Simulation summary

At the DFT (r2SCAN) level, Hf₂MoZr [No. 123] shows a dip position in the reflection spectrum of 420 nm and a reflectance R(λ_dip) of 43 %.
According to r2SCAN+rVV10, C₆H₅NO₂ [No. 2] (1 GPa) has a computed band gap Eg of 3.5 eV.
At the DFT (r2SCAN) level, NbFeIrGa [F-43m] shows a niobium 4d density of states at the Fermi energy per eV per niobium atom of 0.26, an iron 3d density of states at the Fermi energy per eV per iron atom of 0.55, an iridium 5d density of states at the Fermi energy per eV per iridium atom of 0.25, a gallium 4s density of states at the Fermi energy per eV per gallium atom of 0.013 and a gallium 4p density of states at the Fermi energy per eV per gallium atom of 0.13.
At the r2SCAN+rVV10 level, SnAs3Te6 [P21/m] shows a modulus of elasticity in shear of 12.0 GPa, a modulus of elasticity in tension of 30.9 GPa, a Poisson's ratio ν of 0.29, a density ρ of 6.01 g/cm^3, a bulk modulus under hydrostatic loading of 21.8 GPa and a universal elastic anisotropy index of 1.7.
According to DFT (r2SCAN), T′-CuLa₂O₄ has a modulus of elasticity in shear of 64.9 GPa, a modulus of elasticity in tension of 169 GPa, a Poisson's ratio ν of 0.30, a density ρ of 6.69 g/cm^3, a bulk modulus under hydrostatic loading of 138 GPa and a universal elastic anisotropy index of 0.72. As measured, CuLa2O4 (Cmce) has a shear modulus of 63 GPa (ceramic, corrected to zero porosity), a Young's modulus of 161.1 GPa (ceramic, corrected to zero porosity) and a density of 7.03 g/cm³ (single crystal, annealed in N2). As measured, CuLa2O4 (orthorhombic, Cmce) has a bulk modulus of 112.5 GPa (single crystal, 297 K, from single-crystal elastic constants, resonant ultrasound).
According to DFT (r2SCAN), P₂PtSi₃ [No. 1] (calculated at 600 K) has a frequency at 50% cumulative lattice thermal conductivity of 58 cm^-1 and a frequency at 90% cumulative lattice thermal conductivity of 104 cm^-1.
According to DFT (r2SCAN), AlTa2O6 [P42/mnm] has a mean vibrational wavenumber of the Al sublattice of 404 cm^-1, a mean vibrational wavenumber of the Ta sublattice of 169 cm^-1 and a mean vibrational wavenumber of the O sublattice of 473 cm^-1.
According to DFT (r2SCAN), the (001) surface plane of AlCu₂GaSe₄ [No. 121] (outermost layer half a plane of Cu, subsurface 2 Se) has a surface energy per unit area of 0.4 J m-2.
According to DFT (r2SCAN), Ir₂Ni₂W [No. 12] has a dip position in the reflection spectrum of 520 nm and a reflectance R(λ_dip) of 59 %.
According to DFT (r2SCAN), Al₂CaPt₂ [No. 139] has a total magnetic moment per atom of 0.0 μ_B/atom.
At the r2SCAN with HSE06 band edges level, the Ti₃Sb/c-BN(001) interface (remark: this method failed its lab check) shows a barrier height ΦBn of 3.06 eV and a barrier height ΦBp of 2.72 eV.
At the PET-OMat-S (machine-learned potential) level, Cu₈Ga₄Mn₂ScTi [No. 139] shows a bulk modulus B of 117 GPa.